Simulation summary

| formula | symmetry | case | method | remark | result |
|---|---|---|---|---|---|
| amorphous Sn71Al29 oxide | - | - | r²SCAN+rVV10 | a learned potential made the glass | vibrational contribution to the entropy at room temperature 2.13 k_B per atom; vibrational zero-point energy 74.6 meV/atom |
| InYBa₂Se₅ | Cmc2₁ | - | r²SCAN+rVV10 | - | vibrational entropy at 50 K 57.6 J/(mol K); vibrational entropy at 100 K 153.9 J/(mol K); vibrational entropy at 200 K 288.9 J/(mol K); vibrational entropy at 298 K 373.5 J/(mol K); vibrational entropy at 600 K 528.3 J/(mol K); vibrational entropy at 1000 K 642.6 J/(mol K) |
| Pt₂NiY₂ | Immm | - | r²SCAN | - | hull distance 105 meV/atom; E_coh per atom 5.83 eV atom⁻¹; density of states at the Fermi level 0.80 per eV per atom; bare electronic specific heat coefficient γ 9.40 mJ/(mol K²); crystal density 10.53 g/cc; formation energy per atom including spin-orbit coupling -0.975 eV atom⁻¹ |
| SnMg₄B₂ | Cm | - | PET-MAD, harmonic, at constant volume, on a structure that the potential relaxed and DFT didn't | - | harmonic heat capacity at 298 K by a learned potential 147.7 J/(mol K) |
| CuNiCoTi | Pmmm | - | r²SCAN | - | hull distance 74 meV/atom; E_coh per atom 4.71 eV atom⁻¹; density of states at the Fermi level 0.17 per eV per atom; bare electronic specific heat coefficient γ 1.60 mJ/(mol K²); crystal density 8.21 g/cc |
| Zn₉Ni₃Sc | C2/m | - | r²SCAN | - | hull distance 1 meV/atom; E_coh per atom 2.67 eV atom⁻¹; density of states at the Fermi level 0.38 per eV per atom; bare electronic specific heat coefficient γ 11.8 mJ/(mol K²); crystal density 7.58 g/cc |
| Mo₂WTa | Immm | - | r²SCAN | - | hull distance 39 meV/atom; E_coh per atom 6.90 eV atom⁻¹; density of states at the Fermi level 0.38 per eV per atom; bare electronic specific heat coefficient γ 3.60 mJ/(mol K²); crystal density 14.26 g/cc; formation energy per atom including spin-orbit coupling -0.103 eV atom⁻¹ |
| Al₂NiPt | Fm-3m | (110) surface, 4.2 Å slab | PBEsol+DMFT | - | electronic specific heat coefficient C_el/T 7.988 mJ/(mol K²) |